First-principles data

Task: estimate the r2SCAN shifted to the HSE06 gap result for BaRhRuO6 [P312].
Answer: n∞ 3.30, ε_inf 10.9, real part of the complex refractive index at 589 nm 1.57, long-wavelength Δn 1.301, optical birefringence at 589 nm 0.385 and energy at which direct absorption first reaches 1 per micrometre 1.24 eV